Calculated properties

According to r2SCAN, CuMnInSe$_3$ in Cm, No. 8 has an antiferromagnetic ordering temperature of 33 K, a MFA critical temperature T$_c$ of 142 K, a Θ$_{CW}$ of -162 K, a spin-wave bandwidth of 16 meV and a maximum magnon velocity of 9.6 km/s. According to r2SCAN+U, KMo$_2$(P$_2$O$_7$)$_2$ in P$\bar{1}$, No. 2 has an antiferromagnetic ordering temperature of 12 K, a MFA critical temperature T$_c$ of 16 K, a Θ$_{CW}$ of 5.0 K, a spin-wave bandwidth of 6.0 meV, a maximum magnon velocity of 1.2 km/s and a slowest magnon speed of 0.71 km/s. According to r2SCAN, V$_5$Ga$_3$ in I4/mcm, No. 140 has an antiferromagnetic ordering temperature of 612 K, a MFA critical temperature T$_c$ of 983 K and a Θ$_{CW}$ of -1450 K. At the r2SCAN level, CaAgW$_2$O$_8$ in P$\bar{1}$, No. 2 shows an antiferromagnetic ordering temperature of 43 K, a MFA critical temperature T$_c$ of 134 K, a Θ$_{CW}$ of -138 K, a spin-wave bandwidth of 101 meV, a maximum magnon velocity of 88 km/s and a slowest magnon speed of 2.3 km/s. At the r2SCAN level, troilite (FeS) shows an antiferromagnetic ordering temperature of 976 K, a MFA critical temperature T$_c$ of 1590 K, a Θ$_{CW}$ of -49 K, a spin-wave bandwidth of 296 meV, a maximum magnon velocity of 47 km/s and a slowest magnon speed of 39 km/s. In the lab, it shows a Néel temperature of 320 °C (troilite) and a Curie-Weiss temperature of -1160 K (troilite, single crystal, Fe1-xS, x near 0). At the r2SCAN level, AgSnGeO5 in C2/c shows an antiferromagnetic ordering temperature of 23 K, a MFA critical temperature T$_c$ of 34 K, a Θ$_{CW}$ of -24 K, a spin-wave bandwidth of 20 meV, a maximum magnon velocity of 13 km/s and a slowest magnon speed of 3.6 km/s. At the r2SCAN+U level, Ca2Cu(Te2O4F2)(TeO3)2 in P-1 shows an antiferromagnetic ordering temperature of 0.96 K, a MFA critical temperature T$_c$ of 7.4 K, a Θ$_{CW}$ of -7.4 K, a spin-wave bandwidth of 3.8 meV and a maximum magnon velocity of 3.1 km/s. At the r2SCAN level, La$_2$Co$_2$Ge in C2/c, No. 15 (remark: With all its spins parallel, the crystal lies 4.2 meV per spin above this order in r2SCAN, which is far less than in the model. So its spins don't follow the model, and none of these values can be relied on) shows an antiferromagnetic ordering temperature of 165 K, a MFA critical temperature T$_c$ of 601 K, a Θ$_{CW}$ of 460 K, a spin-wave bandwidth of 771 meV and a slowest magnon speed of 21 km/s. At the r2SCAN+rVV10 level, Cs2OsOCl5 in I4mm shows an antiferromagnetic ordering temperature of 15 K, a MFA critical temperature T$_c$ of 36 K, a Θ$_{CW}$ of -45 K, a spin-wave bandwidth of 7.0 meV and a maximum magnon velocity of 5.2 km/s. According to r2SCAN, LaTiOsO$_6$ in P312, No. 149 has an antiferromagnetic ordering temperature of 23 K, a MFA critical temperature T$_c$ of 28 K, a Θ$_{CW}$ of -28 K, a spin-wave bandwidth of 4.9 meV, a maximum magnon velocity of 3.8 km/s and a slowest magnon speed of 2.4 km/s. According to r2SCAN, Ag2ZnF6 in P21/c has an antiferromagnetic ordering temperature of 84 K, a MFA critical temperature T$_c$ of 181 K, a Θ$_{CW}$ of -160 K, a spin-wave bandwidth of 94 meV, a maximum magnon velocity of 39 km/s and a slowest magnon speed of 7.7 km/s. At the r2SCAN level, NbMn$_2$P$_{12}$ in C2/c, No. 15 shows an antiferromagnetic ordering temperature of 41 K, a MFA critical temperature T$_c$ of 95 K, a Θ$_{CW}$ of -96 K, a spin-wave bandwidth of 69 meV, a maximum magnon velocity of 54 km/s and a slowest magnon speed of 13 km/s.